Compound  Space group  Method  Remark  Result
MgMnRh₂C  P4/mmm, #123  r2SCAN  -  principal component of the electric field gradient at the magnesium site -0.59 ×10²¹ V/m²; ηQ(Mg) 0.00; modulus of the magnesium nuclear quadrupole coupling e²Qq/h 2.86 MHz; highest-frequency Mg NQR line 0.859 MHz; principal component of the electric field gradient at the manganese site -12.2 ×10²¹ V/m²; ηQ(Mn) 0.00
LaRhGa  Pnma, #62  r2SCAN  -  minimum rhodium–gallium bond distance d_min 2.54 Å; minimum lanthanum–rhodium bond distance d_min 2.93 Å
AgCrTiS₄  Cm, #8  r2SCAN and PBEsol+U  signs depend on the cell's orientation  e11 coefficient 0.08 C/m2; e12 coefficient -0.23 C/m2; e13 coefficient 0.25 C/m2; e15 coefficient -0.03 C/m2; e24 coefficient -1.38 C/m2; e26 coefficient 1.21 C/m2
AgIn₄AlSe₈  P4̄2m, #111  SevenNet-l3i5 (machine-learned potential)  -  ΔHf -0.6 eV/atom